{"compound": "Zr2Ir", "space_group": "I4/mcm", "system": "under +3% shear between [100] and [001]", "method": "GGA-PBEsol", "lowest optical phonon at the zone centre (negative if imaginary) [cm⁻¹]": 73.63}
{"compound": "GaBNP", "space_group": "P3m1", "system": "at p = 2 GPa", "method": "r²SCAN", "lowest optical phonon at the zone centre (negative if imaginary) [cm⁻¹]": 170.6, "mean lattice thermal conductivity at 300 K [W/(m K)]": 153.1, "lattice thermal conductivity across the c axis at 300 K [W/(m K)]": 176.6, "lattice thermal conductivity along the c axis at 300 K [W/(m K)]": 106.1, "mean lattice thermal conductivity at 300 K with a single isotope of each element [W/(m K)]": 164.6}